We ran r2SCAN on Sr2AgAs2H (space group P3m1) and found that its theoretical Kane energy at the minimum direct band gap is 7.14 eV and its theoretical absorption onset offset E<sub>onset</sub> − E<sub>g</sub> is 0.07 eV.
When ordered CsZnAs<sub>0.5</sub>P<sub>0.5</sub> (space group P-6m2, No. 187) is calculated with r²SCAN+rVV10, the theoretical Kane energy at the minimum direct band gap is 2.36 eV.
When zinc-blende CoO (gap: HSE06, wavelength: 589, thickness: 500) is calculated with r²SCAN+U, the theoretical Kane energy at the minimum direct band gap is 0.17 eV.
We ran r²SCAN+D4 on 1T-Lu2CCl2 (space group P-3m1) and found that its theoretical Kane energy at the minimum direct band gap is 1.46 eV and its theoretical absorption onset offset E<sub>onset</sub> − E<sub>g</sub> is 0.16 eV.
We ran r²SCAN+rVV10 on PdIBr (space group P2<sub>1</sub>/c, No. 14) and found that its theoretical Kane energy at the minimum direct band gap is 0.13 eV.
When LiIn<sub>2</sub>SbS<sub>2</sub> (space group I-4m2, No. 119) (gap: HSE06, wavelength: 589, thickness: 500) is calculated with r2SCAN, the theoretical Kane energy at the minimum direct band gap is 2.32 eV.
When Ba<sub>3</sub>Zn<sub>2</sub>As<sub>2</sub>O<sub>2</sub> (space group R-3m, No. 166) is calculated with r2SCAN, the theoretical Kane energy at the minimum direct band gap is 9.70 eV and the theoretical absorption onset offset E<sub>onset</sub> − E<sub>g</sub> is 0.05 eV.
When Sr<sub>2</sub>HgAs<sub>2</sub> (space group Cmc2<sub>1</sub>, No. 36) is calculated with r²SCAN+rVV10, the theoretical Kane energy at the minimum direct band gap is 1.09 eV.
We ran r²SCAN+rVV10 on RbNaTiO<sub>3</sub> (space group C2/c, No. 15) (gap: G0W0, wavelength: 589, thickness: 500) and found that its theoretical Kane energy at the minimum direct band gap is 0.57 eV.
We ran r²SCAN+rVV10 on W3P2Se6F6 (space group P321) and found that its theoretical Kane energy at the minimum direct band gap is 3.23 eV.
When MgInGaTe<sub>4</sub> (space group I-4, No. 82) is calculated with r²SCAN+rVV10, the theoretical Kane energy at the minimum direct band gap is 3.48 eV and the theoretical absorption onset offset E<sub>onset</sub> − E<sub>g</sub> is 0.18 eV.
We ran r²SCAN+rVV10 on BaHgS<sub>2</sub> (space group R-3m, No. 166) and found that its theoretical Kane energy at the minimum direct band gap is 1.42 eV.
When Li<sub>2</sub>Ge<sub>3</sub>ON<sub>4</sub> (space group P2<sub>1</sub>, No. 4) is calculated with r²SCAN+rVV10, the theoretical Kane energy at the minimum direct band gap is 3.05 eV.
When BaYCuS<sub>3</sub> (space group Cmcm, No. 63) (gap: HSE06, wavelength: 589, thickness: 500) is calculated with r2SCAN, the theoretical Kane energy at the minimum direct band gap is 0.01 eV.
When Ta<sub>3</sub>N<sub>5</sub> (space group Cmcm, No. 63) is calculated with r2SCAN, the theoretical Kane energy at the minimum direct band gap is 2.20 eV.
We ran r2SCAN on AsPSe<sub>3</sub> (space group P3, No. 143) (gap: HSE06, wavelength: 589, thickness: 50) and found that its theoretical Kane energy at the minimum direct band gap is 0.37 eV.
When CaThNb<sub>2</sub>O<sub>8</sub> (space group C2, No. 5) is calculated with r2SCAN, the theoretical Kane energy at the minimum direct band gap is 0.25 eV.
When Ba<sub>2</sub>Mg<sub>3</sub>SiAs<sub>2</sub> (space group P6<sub>3</sub>/mmc, No. 194) is calculated with r²SCAN+rVV10, the theoretical Kane energy at the minimum direct band gap is 0.30 eV.
When orthorhombic AgMnF3 (space group Cmcm, #63) (gap: HSE06, wavelength: 589, thickness: 500) is calculated with r²SCAN+U, the theoretical Kane energy at the minimum direct band gap is 0.00 eV.
We ran r²SCAN+rVV10 on ordered In<sub>0.5</sub>Ga<sub>0.5</sub>Se (space group R3m, No. 160) and found that its theoretical Kane energy at the minimum direct band gap is 2.60 eV and its theoretical absorption onset offset E<sub>onset</sub> − E<sub>g</sub> is 0.33 eV.
When CaGe<sub>2</sub>S<sub>5</sub> (space group Fd-3m, No. 227) is calculated with r²SCAN+rVV10, the theoretical Kane energy at the minimum direct band gap is 0.00 eV.
When BaHgTeSe (space group Cmc21) is calculated with r2SCAN, the theoretical Kane energy at the minimum direct band gap is 2.61 eV and the theoretical absorption onset offset E<sub>onset</sub> − E<sub>g</sub> is 0.05 eV.
We ran r2SCAN on AgMgF<sub>5</sub> (space group C2/c, No. 15) (gap: G0W0, wavelength: 589, thickness: 500) and found that its theoretical Kane energy at the minimum direct band gap is 0.00 eV.
We ran r²SCAN+rVV10 on BiSeBr (space group Pnma, No. 62) and found that its theoretical Kane energy at the minimum direct band gap is 0.61 eV and its theoretical absorption onset offset E<sub>onset</sub> − E<sub>g</sub> is 0.40 eV.
We ran r2SCAN on CaCdO<sub>2</sub> (space group P4/mmm, No. 123) and found that its theoretical Kane energy at the minimum direct band gap is 2.44 eV.
We ran r²SCAN+rVV10 on LiMgN (space group R-3m) and found that its theoretical Kane energy at the minimum direct band gap is 1.70 eV.
We ran r²SCAN+rVV10 on TaNbO2Cl4 (space group C2) and found that its theoretical Kane energy at the minimum direct band gap is 0.01 eV.
When SiBr2 (space group Pnma) is calculated with r2SCAN, the theoretical Kane energy at the minimum direct band gap is 1.47 eV.
We ran r²SCAN+rVV10 on ordered Hg<sub>0.25</sub>Cd<sub>0.75</sub>Se (space group C2/m, No. 12) (gap: HSE06, wavelength: 589, thickness: 500) and found that its theoretical Kane energy at the minimum direct band gap is 3.80 eV.
We ran r²SCAN+U on Fe<sub>3</sub>O<sub>4</sub> (space group I4<sub>1</sub>/amd, No. 141) (gap: HSE06, wavelength: 589, thickness: 500) and found that its theoretical Kane energy at the minimum direct band gap is 0.05 eV.
When KICl<sub>2</sub> (space group P6<sub>3</sub>/mmc, No. 194) is calculated with r2SCAN, the theoretical Kane energy at the minimum direct band gap is 0.00 eV.
When Sn<sub>2</sub>Sb<sub>2</sub>Te<sub>5</sub> (space group P-3m1, No. 164) is calculated with r²SCAN+rVV10, the theoretical Kane energy at the minimum direct band gap is 0.57 eV and the theoretical absorption onset offset E<sub>onset</sub> − E<sub>g</sub> is 0.14 eV.